Computed values

Formula & Space group & Method & Result \\
\hline
monoclinic TaMnP & P2$_1$/m & DFT (r2SCAN) & E_above_hull 22 meV/atom; cohesive energy 5.61 eV per atom; D(E$_F$) 0.41 per eV per atom; Sommerfeld constant without mass enhancement 2.88 mJ/(mol K²); mass density 11.15 g cm⁻³; formation energy with SOC -0.755 eV per atom \\
orthorhombic Sr$_2$NiAuSn$_4$ & Amm2 & DFT (r2SCAN) & E_above_hull 15 meV/atom; cohesive energy 3.66 eV per atom; D(E$_F$) 0.37 per eV per atom; Sommerfeld constant without mass enhancement 6.96 mJ/(mol K²); mass density 7.26 g cm⁻³; formation energy with SOC -0.576 eV per atom \\
hexagonal Sc$_2$RuIn$_3$ & P6$_3$/mmc & DFT (r2SCAN) & E_above_hull 131 meV/atom; cohesive energy 3.96 eV per atom; D(E$_F$) 0.55 per eV per atom; Sommerfeld constant without mass enhancement 7.80 mJ/(mol K²); mass density 7.17 g cm⁻³ \\
trigonal Ta$_2$MoSe$_4$S$_2$ & P3m1 & r2SCAN+rVV10 & E_above_hull 74 meV/atom; cohesive energy 5.30 eV per atom; D(E$_F$) 0.28 per eV per atom; Sommerfeld constant without mass enhancement 5.85 mJ/(mol K²); mass density 7.20 g cm⁻³; formation energy with SOC -0.896 eV per atom \\